Simulation summary

## intermetallic CrGa3 in I4/mmm
HISS results
remark: not the ground state
net moment: 3.90 μB/formula unit

## intermetallic MnNi4 in Immm
DFT-PBEsol results
net magnetic moment: 4.79 μB/formula unit

## Rh2OS2 in Pbcn
r2SCAN+rVV10 results
magnetic moment: 0.00 μB/formula unit

## Hg3ZrSe2Br6 in P21/c
r2SCAN+rVV10 results
net magnetic moment per formula unit: 0.00 μB

## intermetallic Zr3Co2Au in P4/mmm
TM results
remark: other calculations of this phase find no net moment
total spin moment: 2.30 μB/formula unit

## intermetallic MnAu4 in C2/m
DFT-r2SCAN results
remark: not the ground state
total spin moment: 0.00 μB per formula unit

## UAg2 in Cmcm
PBEsol+SOC results
remark: another spin order may be lower
magnetic moment per formula unit: 2.79 μB

## barium bismuth oxide BaBi2O6 in P-31m
r2SCANh results
magnetic moment: 0.00 μB/formula unit